We ran r²SCAN on tetragonal AgFe$_4$Ti$_5$ (P4/mmm) and found that its resistivity times mean free path along worst axis is 229 ×10⁻¹⁶ Ω m².
When chalcopyrite InLiSe$_2$ is calculated with r2SCAN+rVV10 and r2SCAN, the mean longitudinal polar phonon is 29 meV.
We ran r2SCAN+U on FeAs2O4 (P42/mbc) and found that its net magnetic moment is 0.00 μB/atom.
We ran r2SCAN+rVV10 with HSE06 band edges on the Cu$_{i}$ defect in rhombohedral Se$_2$Te (R$\bar{3}$m) (optimal growth conditions for forming the defect) and found that its formation energy with Fermi level in mid gap is 0.30 eV.
When Cs2RbGe2Br7 (C2/m) is calculated with r2SCAN+rVV10, the nearest neighbours (Ge–Br) is 2.58 Å, the nearest neighbours (Cs–Br) is 3.57 Å and the nearest neighbours (Rb–Br) is 3.81 Å.
We ran r2SCAN+U on monoclinic Ba$_2$GdMoO$_6$ (C2/m) and found that its mean on site force constant (Ba) is 85 N/m, its mean on site force constant (Gd) is 244 N/m, its mean on site force constant (Mo) is 456 N/m and its mean on site force constant (O) is 151 N/m.
When monoclinic Te$_3$ThTl$_2$ (C2/m) is calculated with r2SCAN+rVV10, the shear modulus is 15 GPa and the Young's modulus is 40 GPa.
When Y6In2Ga (P-62m) is calculated with r²SCAN, the nearest neighbours (Y–Ga) is 2.95 Å and the nearest neighbours (Y–In) is 3.25 Å.
We ran r²SCAN on tetragonal Ga$_2$Ta$_3$ (P4/mbm) and found that its shear modulus is 120 GPa, its Young's modulus is 300 GPa, its Poisson ratio is 0.25, its density is 13.8 g/cm³, its hydrostatic bulk modulus is 201 GPa and its universal anisotropy index is 0.24.
We ran r2SCAN+rVV10 on triclinic C$_4$H$_6$LiN$_3$O$_6$ (P$\bar{1}$) and found that its electron density of states mass is 4.2 m_e, its effective density of conduction states at 300 K is 2.2e+20 per cm³, its distance to the next conduction band is 0.54 eV, its hole mass is 7.7 m_e, its hole density of states mass is 14 m_e and its effective density of valence states at 300 K is 1.3e+21 per cm³.
We ran r²SCAN on orthorhombic Fe$_2$La$_2$Mg (Cmmm) and found that its computed band gap is 0.00 eV.
We ran GGA-PBEsol on ilmenite-type O$_3$SiZn (uniaxial [1$\bar{1}$00] strain of -0.75%) and found that its energy relative to the unstrained cell is 0.527 meV/atom and its uniaxial stress, positive in tension is -2.472 GPa.
When valence-band holes in monoclinic AsAu$_2$P$_2$ (C2/m) is calculated with HSE06 + spin-orbit coupling, the Seebeck coefficient at 300 K (doping 1e+18 per cm³) is -35 μV/K, the Seebeck coefficient at 300 K (doping 1e+19 per cm³) is 66 μV/K, the Seebeck coefficient at 300 K (doping 1e+20 per cm³) is 76 μV/K and the Seebeck coefficient at 300 K (doping 1e+21 per cm³) is 26 μV/K.
When trigonal Bi$_2$CsRbSn$_2$ (P3m1) is calculated with r2SCAN+rVV10, the electrons per atom (filled shells, Sn 5p) is 2.6, the band centre from the valence band top (filled shells, Sn 5p) is -2.21 eV, the electrons per atom (filled shells, Bi 6s) is 1.8, the band centre from the valence band top (filled shells, Bi 6s) is -10.98 eV, the electrons per atom (filled shells, Bi 6p) is 3.6 and the band centre from the valence band top (filled shells, Bi 6p) is -2.39 eV.
When monoclinic AsSe$_2$SnY$_4$ (P2/m) is calculated with r2SCAN+rVV10, the states at Fermi level with spin-orbit coupling is 0.24 per eV per atom.
When W2ReS3Se3 (Cm) is calculated with HSE06+D3(BJ), the density of states within about 0.2 eV of the Fermi level is 0.313 states/eV per atom.
We ran r²SCAN on PdAuTeO6 (C2/c) (at 300 K) and found that its median speed (heat carriers along the worst direction) is 1.4 km/s and its median lifetime (heat carriers along the worst direction) is 25 ps.
We ran r²SCAN on ScMgPd2 (P4/mmm) and found that its plasma energy (a) is 6.0 eV and its plasma energy (c) is 6.6 eV.
We ran r2SCAN+U on monoclinic MnO$_6$V$_2$ (C2/c) and found that its energy above hull is 0.0 meV/atom and its density is 3.32 g/cm³.
When the (001) surface of triclinic F$_8$Mo$_9$O$_{23}$ (P1) is calculated with r2SCAN+U+rVV10, the surface energy is 0.12 J/m2.
When tetragonal As$_2$CaCuPd (I$\bar{4}$m2) is calculated with r²SCAN, the computed band gap is 0.00 eV.
We ran r²SCAN on tetragonal Au$_3$Ca$_2$GaZn$_4$ (P$\bar{4}$m2) and found that its interband ε2 (3 eV) is 4.6 and its interband ε2 (5 eV) is 5.5.
When monoclinic Br$_3$Te (Cm) is calculated with LC-ωPBE, the computed smallest direct gap is 7.309 eV.
When hexagonal IrMgP (P$\bar{6}$2m) is calculated with r²SCAN, the states at Fermi level with spin-orbit coupling is 0.19 per eV per atom and the cohesive energy with spin-orbit coupling is 4.51 eV/atom.